DFT results

| crystal | symmetry | functional | remark | result |
|---|---|---|---|---|
| PuBr3-type DyCl3(001)/tetragonal CsN3(112) interface | - | r2SCAN+rVV10 with HSE06 band edges | 4f levels left out | valence offset (film less substrate) -1.85 eV; conduction offset (film less substrate) -2.47 eV |
| Cd5HgS6 | P3m1, #156 | r²SCAN | without LO-TO splitting | highest zone-center phonon 294 cm-1 |
| VMoC | Pnma, #62 | r²SCAN | - | formation energy -0.39 eV/atom |
| potassium lutetium sulfide | R-3m, #166 | r2SCAN shifted to the HSE06 gap | - | refractive index at long wavelengths 2.15; electronic permittivity 4.64; refractive index at 589 nm 2.24; birefringence at long wavelengths 0.095; birefringence at 589 nm 0.118; Abbe number 18 |